{"compound": "ordered Cd0.5Zn0.5O", "space_group": "P-4m2, no. 115", "method": "r2SCAN", "enthalpy of formation [eV per atom]": -1.4}
{"compound": "Hf3NH4", "space_group": "R-3m, no. 166", "method": "PBEsol", "enthalpy of formation [eV per atom]": -0.9}
{"compound": "Ir3S8", "space_group": "R-3", "method": "PBEsol", "enthalpy of formation [eV per atom]": -0.4}
{"compound": "HfZrTiNiPd3As4", "space_group": "Pm, no. 6", "method": "r2SCAN", "enthalpy of formation [eV per atom]": -0.8}
{"compound": "Sr3TaO6", "space_group": "P2_1/c, no. 14", "method": "r2SCAN", "enthalpy of formation [eV per atom]": -3.0}
{"compound": "InGa3P3As", "space_group": "P3m1, no. 156", "method": "HSE06", "remark": "doubtful: it includes the strain energy of another functional's geometry", "enthalpy of formation [eV per atom]": -0.4}
{"compound": "CaAg2La", "space_group": "Fm-3m", "method": "vdW-DF-cx", "remark": "doubtful: it includes the strain energy of another functional's geometry", "enthalpy of formation [eV per atom]": -0.3}
{"compound": "Ba2FeAuN", "space_group": "P4/mmm", "method": "PBEsol", "enthalpy of formation [eV per atom]": -0.5}
{"compound": "Li2CrO4", "space_group": "R-3, no. 148", "method": "r2SCAN+U", "enthalpy of formation [eV per atom]": -2.1, "expt.": "formation enthalpy -2.056 eV/atom (298 K)"}
{"compound": "rutile ZnF2", "space_group": "P4_2/mnm, no. 136", "method": "PBE", "enthalpy of formation [eV per atom]": -2.3, "expt.": "formation enthalpy -764.4 kJ/mol (298 K, fluorine bomb calorimetry)"}
{"compound": "Bi6O8ICl", "space_group": "I4/mmm", "method": "PBEsol", "enthalpy of formation [eV per atom]": -1.3}
{"compound": "MgZr2Pt", "space_group": "P4mm, no. 99", "method": "r2SCAN", "enthalpy of formation [eV per atom]": -0.6}
{"compound": "Mg4NiBi", "space_group": "C2/c, no. 15", "method": "r2SCAN", "enthalpy of formation [eV per atom]": -0.2}
{"compound": "Pt2NiGa", "space_group": "I4/mmm, no. 139", "method": "r2SCAN", "remark": "doubtful: it includes the strain energy of another functional's geometry", "enthalpy of formation [eV per atom]": -0.4}
{"compound": "UB6O12", "space_group": "R-3, no. 148", "method": "r2SCAN", "enthalpy of formation [eV per atom]": -2.6}
{"compound": "Ce6NiBr10", "space_group": "P-1", "method": "r2SCAN+rVV10", "enthalpy of formation [eV per atom]": -1.8}
{"compound": "Li3CaMnN3", "space_group": "R-3, no. 148", "method": "r2SCAN", "enthalpy of formation [eV per atom]": -0.8}
{"compound": "Ti3Re8Al", "space_group": "P3m1, no. 156", "method": "HSE06", "remark": "doubtful: it includes the strain energy of another functional's geometry", "enthalpy of formation [eV per atom]": -0.2}
{"compound": "K3Ti2Br9", "space_group": "P2_1, no. 4", "method": "r2SCAN+U+rVV10", "enthalpy of formation [eV per atom]": -1.7}
{"compound": "ScZr3N5", "space_group": "C2/m, no. 12", "method": "r2SCAN+rVV10", "enthalpy of formation [eV per atom]": -1.9}
{"compound": "CuIn2S4", "space_group": "Imma, no. 74", "method": "r2SCAN", "enthalpy of formation [eV per atom]": -0.6}
{"compound": "HfV2C2", "space_group": "Immm", "method": "MACE-MPA-0 (machine-learned potential)", "enthalpy of formation [eV per atom]": -0.7}
{"compound": "BaPt4In", "space_group": "F-43m, no. 216", "method": "r2SCAN", "enthalpy of formation [eV per atom]": -0.6}
{"compound": "C14H4S12", "space_group": "P-1, no. 2", "method": "HSE06+D3(BJ)", "remark": "doubtful: it includes the strain energy of another functional's geometry", "enthalpy of formation [eV per atom]": 0.2}
{"compound": "Zr6RhPt", "space_group": "R-3", "method": "r2SCAN", "enthalpy of formation [eV per atom]": -0.5}
{"compound": "CsAgIn2Cl8", "space_group": "R-3", "method": "r2SCAN+rVV10", "enthalpy of formation [eV per atom]": -1.5}
{"compound": "Cr3C", "space_group": "Cmcm, no. 63", "method": "r2SCAN", "enthalpy of formation [eV per atom]": 0.1}
{"compound": "Pb6S5", "space_group": "C2/m, no. 12", "method": "mBEEF", "remark": "doubtful: it includes the strain energy of another functional's geometry", "enthalpy of formation [eV per atom]": -0.4}
{"compound": "cubic InAs", "space_group": "F-43m, no. 216", "method": "r2SCAN", "enthalpy of formation [eV per atom]": -0.4, "expt.": "formation enthalpy -58.601 kJ/mol (298 K)"}
{"compound": "Ti6InSi", "space_group": "P-6m2, no. 187", "method": "r2SCAN", "enthalpy of formation [eV per atom]": -0.3}
{"compound": "Au2Ga2Bi", "space_group": "I4/mmm", "method": "r2SCAN", "enthalpy of formation [eV per atom]": -0.1}
{"compound": "Pd5Sb", "space_group": "Cmmm, no. 65", "method": "r2SCAN", "enthalpy of formation [eV per atom]": -0.3}